| Crystal | Symmetry | Method | Result |
|---|---|---|---|
| Al2 Ta1 W1 | Pm, No. 6 | r2SCAN | Ta 5d projected DOS at the Fermi level (states/eV per Ta atom) 0.48; W 5d projected DOS at the Fermi level (states/eV per W atom) 0.52; Al 3p projected DOS at the Fermi level (states/eV per Al atom) 0.16 |
| Mn1 Ni5 Zn2 | I4/mmm, No. 139 | r2SCAN | Mn 3d projected DOS at the Fermi level (states/eV per Mn atom) 0.32; Ni 3d projected DOS at the Fermi level (states/eV per Ni atom) 0.57; Zn 3d projected DOS at the Fermi level (states/eV per Zn atom) 0.015 |
| La2Ni2Al | Cmmm | r2SCAN | La 5d projected DOS at the Fermi level (states/eV per La atom) 0.68; La 4f projected DOS at the Fermi level (states/eV per La atom) 0.084; Ni 3d projected DOS at the Fermi level (states/eV per Ni atom) 0.34; Al 3p projected DOS at the Fermi level (states/eV per Al atom) 0.48 |
| Ag1 Cu1 Sb1 | F-43m, No. 216 | r2SCAN | Cu 3d projected DOS at the Fermi level (states/eV per Cu atom) 0.11; Ag 4d projected DOS at the Fermi level (states/eV per Ag atom) 0.084; Sb 5s projected DOS at the Fermi level (states/eV per Sb atom) 0.024; Sb 5p projected DOS at the Fermi level (states/eV per Sb atom) 0.63 |
| Ag2 Ba2 Zn3 | C2/m, No. 12 | r2SCAN | Ba 5d projected DOS at the Fermi level (states/eV per Ba atom) 0.97; Ag 4d projected DOS at the Fermi level (states/eV per Ag atom) 0.043; Zn 3d projected DOS at the Fermi level (states/eV per Zn atom) 0.006 |
| Cr1 V1 W1 | Cmcm, No. 63 | r2SCAN | V 3d projected DOS at the Fermi level (states/eV per V atom) 0.46; W 5d projected DOS at the Fermi level (states/eV per W atom) 0.22; Cr 3d projected DOS at the Fermi level (states/eV per Cr atom) 0.34 |
| As1 La2 Ni4 Sb3 | P-4m2, No. 115 | r2SCAN | As 4p projected DOS at the Fermi level (states/eV per As atom) 0.20 |
| Ba6 I3 Po2 Sb1 | C2/m, No. 12 | r2SCAN+rVV10 | Ba 5d projected DOS at the Fermi level (states/eV per Ba atom) 0.66; Sb 5s projected DOS at the Fermi level (states/eV per Sb atom) 0.001; Sb 5p projected DOS at the Fermi level (states/eV per Sb atom) 0.050; Po 6p projected DOS at the Fermi level (states/eV per Po atom) 0.036; I 5p projected DOS at the Fermi level (states/eV per I atom) 0.029 |
| Hf3 Sc1 Zr6 | C2/m, No. 12 | r2SCAN | Sc 3d projected DOS at the Fermi level (states/eV per Sc atom) 0.49; Hf 5d projected DOS at the Fermi level (states/eV per Hf atom) 0.85; Zr 4d projected DOS at the Fermi level (states/eV per Zr atom) 0.81 |
| Co1 La6 Ni1 Sn2 | I4/mmm, No. 139 | r2SCAN | La 5d projected DOS at the Fermi level (states/eV per La atom) 0.52; La 4f projected DOS at the Fermi level (states/eV per La atom) 0.076; Co 3d projected DOS at the Fermi level (states/eV per Co atom) 0.22; Ni 3d projected DOS at the Fermi level (states/eV per Ni atom) 0.099; Sn 5s projected DOS at the Fermi level (states/eV per Sn atom) 0.004; Sn 5p projected DOS at the Fermi level (states/eV per Sn atom) 0.13 |
| In5 Pd1 Sc6 | Cmmm, No. 65 | r2SCAN | Sc 3d projected DOS at the Fermi level (states/eV per Sc atom) 0.98; Pd 4d projected DOS at the Fermi level (states/eV per Pd atom) 0.41; In 5s projected DOS at the Fermi level (states/eV per In atom) 0.021; In 5p projected DOS at the Fermi level (states/eV per In atom) 0.27 |
| Pd8 Y1 Zn2 | C2/m, No. 12 | r2SCAN | Y 4d projected DOS at the Fermi level (states/eV per Y atom) 0.22; Pd 4d projected DOS at the Fermi level (states/eV per Pd atom) 0.22; Zn 3d projected DOS at the Fermi level (states/eV per Zn atom) 0.005 |
| Ca2Rh2Cu | Immm | r2SCAN | Ca 3d projected DOS at the Fermi level (states/eV per Ca atom) 0.22; Rh 4d projected DOS at the Fermi level (states/eV per Rh atom) 0.61; Cu 3d projected DOS at the Fermi level (states/eV per Cu atom) 0.19 |
| Au1 Ga4 Ir3 La2 | P-4m2, No. 115 | r2SCAN | La 5d projected DOS at the Fermi level (states/eV per La atom) 0.81; La 4f projected DOS at the Fermi level (states/eV per La atom) 0.12; Ir 5d projected DOS at the Fermi level (states/eV per Ir atom) 0.65; Au 5d projected DOS at the Fermi level (states/eV per Au atom) 0.18; Ga 4s projected DOS at the Fermi level (states/eV per Ga atom) 0.068; Ga 4p projected DOS at the Fermi level (states/eV per Ga atom) 0.52 |
| YMg4Ni2 | P42/mnm | r2SCAN | Y 4d projected DOS at the Fermi level (states/eV per Y atom) 1.14; Ni 3d projected DOS at the Fermi level (states/eV per Ni atom) 0.44 |
| Au1 Ni2 Sc1 | P4/mmm, No. 123 | r2SCAN | Sc 3d projected DOS at the Fermi level (states/eV per Sc atom) 0.064; Ni 3d projected DOS at the Fermi level (states/eV per Ni atom) 0.18; Au 5d projected DOS at the Fermi level (states/eV per Au atom) 0.018 |